TiClI3 [P63mc], at 6 GPa by HSE06+D3 (remark: without LO-TO splitting) → maximum zone-center phonon frequency (no LO-TO splitting) 481 cm⁻¹
LiNiPa2S5 [Cmc2_1] by r2SCAN meta-GGA → total spin magnetic moment with spin-orbit coupling 1.18 μB per formula unit